Simulation summary

DFT (r2SCAN) gives YTaN2O (P4mm) a unit-cell volume of 68.03 Å³ and a number of atoms in the cell of 5.

DFT-PBEsol predicts that PtCo<sub>5</sub>Al<sub>6</sub> (Cmmm) has a cell volume of 283.3 Å³ and a number of atoms in the cell of 24.

r²SCAN+rVV10 gives MoSnO<sub>2</sub> (C2/m) a unit cell volume (Z = 2) of 115.5 Å³.

BEEF-vdW gives ZrSeTe (P6<sub>3</sub>mc) a volume of the conventional unit cell of 187.3 Å³, a number of atoms in the cell of 6 and a volume per atom of 31.21 Å³.

r²SCAN+D4 gives ZrAt<sub>2</sub> (P6<sub>3</sub>/mmc) a unit cell volume of 204.7 Å³ and a number of atoms in the cell of 6.

DFT-PBEsol gives Ir<sub>2</sub>AuZn<sub>4</sub> (Cmmm) a unit cell volume (Z = 2) of 211.9 Å³.

r²SCAN+rVV10 gives La<sub>2</sub>Ge<sub>2</sub>Br (R-3m) a cell volume (hexagonal axes) of 402.8 Å³ and a number of formula units Z of 3.

DFT-PBEsol gives LaRu2Sb2 (I4/mmm) a volume of the conventional unit cell (Z = 2) of 214.4 Å³ and a volume per atom of 21.44 Å³.

r²SCAN+U gives MnPdO<sub>4</sub> (P2/m) a unit cell volume of 59.10 Å³ and a number of atoms in the cell of 6.

SevenNet-0 (machine-learned potential) gives rock-salt ZrC (Fm-3m) a cell volume V (8 atoms) of 105.3 Å³.

SevenNet-0 (machine-learned potential) gives Ti<sub>2</sub>NbAlC<sub>2</sub> (P3m1) a cell volume (12 atoms) of 157.6 Å³ and a volume per atom of 13.14 Å³.

DFT-PBEsol predicts that 2H-AuAlO<sub>2</sub> (P6<sub>3</sub>/mmc) has a volume of the unit cell of 88.55 Å³ and a number of atoms in the cell of 8.

mBEEF gives omega-phase Nb a unit cell volume of 53.69 Å³, a number of atoms in the cell of 3 and a volume per atom of 17.90 Å³.

hybrid DFT (HSE06) gives NiAu<sub>2</sub>Zn<sub>3</sub> (P4/mmm) a unit-cell volume of 87.37 Å³, a number of formula units Z of 1 and a volume per atom of 14.56 Å³.

hybrid DFT (HSE06) predicts that SrC<sub>2</sub> (C2/m) has a unit cell volume of 232.9 Å³, a number of formula units Z of 4 and a volume per atom of 19.41 Å³.

PBE+U gives La<sub>2</sub>FeSiO<sub>6</sub> (P-1) a unit cell volume (10 atoms) of 116.9 Å³.

DFT-PBEsol gives Fe2NiPt4In (Fmmm) a conventional cell volume of 910.7 Å³ and a number of formula units Z of 8.

DFT-PBE gives ErMnAs<sub>3</sub> (Pbcm) a unit-cell volume of 372.0 Å³ and a number of atoms in the cell of 20.

MS0 gives LaPtAs (Cmcm) a conventional cell volume (Z = 4) of 266.6 Å³.

hybrid DFT (HSE06) gives Pb<sub>3</sub>SnS<sub>2</sub>Se<sub>2</sub> (Cmmm) a cell volume of 440.0 Å³ and a number of formula units Z of 2.

MACE-MPA-0 (machine-learned potential) predicts that Sc<sub>5</sub>RhAg<sub>4</sub> (P4/mmm) has a volume of the conventional unit cell of 196.4 Å³ and a number of atoms in the cell of 10.

PET-OMat-S (machine-learned potential) predicts that sulvanite (Cu<sub>3</sub>VS<sub>4</sub>) has a volume of the conventional unit cell (Z = 1) of 158.6 Å³.

PET-MAD-S 1.6 (machine-learned potential) gives Sn3C3Pb2 (R3m) a unit cell volume (hexagonal axes, Z = 3) of 534.9 Å³ and a volume per atom of 22.29 Å³.

DFT (r2SCAN) predicts that Ca<sub>8</sub>LiPd<sub>3</sub> (P422) has a volume of the unit cell (Z = 1) of 350.4 Å³.